We ran DFT-r2SCAN on RuSb2O6 (space group P4_2/mnm) and found that its incompressibility is 190 GPa.

When Sr2V3O9 (space group P21/c) is calculated with r2SCAN+U, the incompressibility is 90 GPa.

We ran DFT-r2SCAN on PbPtTe (space group P213) and found that its incompressibility is 91 GPa.

When Ti3W3Al2C4 (space group P3m1) is calculated with PET-MAD-S 1.6 (machine-learned potential), the incompressibility is 194 GPa.

When CaV5O7 (space group P21/c) is calculated with r2SCAN+U, the incompressibility is 179 GPa.

We ran DFT-r2SCAN on YAl6Si18O2N30 (space group P1) and found that its incompressibility is 214 GPa.

We ran r2SCAN+rVV10 on MnRhBi3 (space group Cmmm) and found that its incompressibility is 46 GPa.

When LiCrPO4 (space group P2_1/m) is calculated with r2SCAN+U, the incompressibility is 81 GPa.

When TiW4B6 (space group Cmmm) is calculated with DFT-r2SCAN, the incompressibility is 337 GPa.

We ran r2SCAN+rVV10 on MgAl2Te4 (space group I-42m) and found that its incompressibility is 34 GPa.

We ran DFT-r2SCAN on Be2SnSiP4 (space group I-4) and found that its incompressibility is 88 GPa.

When Ruddlesden-Popper K3Mn2F7 is calculated with r2SCAN+U, the incompressibility is 55 GPa.

We ran PET-MAD-S 1.6+D3(BJ) (machine-learned potential) on KBaHgSb (space group F-43m) and found that its incompressibility is 24 GPa.

We ran DFT-r2SCAN on Cu3Sn2Sb (space group P6_3/mmc) and found that its incompressibility is 90 GPa.

We ran r2SCAN+rVV10 on orthorhombic barium bromide and found that its incompressibility is 31 GPa. In experiments on it, the bulk modulus is 38.6 GPa.

We ran DFT-r2SCAN on YbCr2Si2 (space group I4/mmm) and found that its incompressibility is 88 GPa.